DFT results

Task: estimate the DFT-r2SCAN result for YbPt5 (P6/mmm).
Answer: unit cell volume 107.5 Å³ and number of formula units Z 1

Task: estimate the DFT-PBEsol result for tetragonal ordered Ba0.25Ca0.75Se (I4/mmm).
Answer: volume of the unit cell (32 atoms) 904.2 Å³ and volume per atom 28.26 Å³

Task: estimate the DFT-PBE result for tetragonal HfO2 (P4_2/nmc).
Answer: conventional cell volume 68.40 Å³ and number of formula units Z 2

Q: What does DFT-PBE give for triclinic Si3B4O12 (P1)?
A: The conventional cell volume is 523.6 Å³, the number of atoms in the cell is 19 and the volume per atom is 27.56 Å³.

Task: estimate the PET-OMat-S (machine-learned potential) result for SnSi3 (P3m1).
Answer: unit cell volume (4 atoms) 95.73 Å³

Q: What does DFT-PBE give for monoclinic SnHfCd4O8 (P2/m)?
A: The unit cell volume is 187.1 Å³ and the number of atoms in the cell is 14.

Task: estimate the r2SCAN+D3(BJ) result for Ta3VSe10 (Pm).
Answer: unit cell volume 435.3 Å³, number of formula units Z 1 and volume per atom 31.10 Å³

Task: estimate the SevenNet-0 (machine-learned potential) result for rhombohedral ordered Mg0.5Zn0.5O (R3m).
Answer: unit cell volume (hexagonal axes, 12 atoms) 148.1 Å³ and volume per atom 12.34 Å³

Q: What does DFT-PBEsol give for trigonal ZnCd2SSe2 (P3m1)?
A: The volume of the unit cell (Z = 1) is 149.8 Å³ and the volume per atom is 24.97 Å³.

Q: What does DFT-r2SCAN give for monoclinic Rh4V4As3P (Pm)?
A: The conventional cell volume is 168.6 Å³, the number of formula units Z is 1 and the volume per atom is 14.05 Å³.

Q: What does DFT-r2SCAN give for InGeSe3 (R-3)?
A: The cell volume (hexagonal axes, Z = 6) is 803.4 Å³.

Task: estimate the SevenNet-l3i5+D3(BJ) (machine-learned potential) result for LaH2F (P6/mmm).
Answer: volume of the conventional unit cell 65.95 Å³, number of formula units Z 1 and volume per atom 16.49 Å³